Simulation summary

* La3Ni13B2 (space group #191): DFT (r2SCAN) (remark: the magnetic order is undecided) magnetic moment per atom 0.00 μB/atom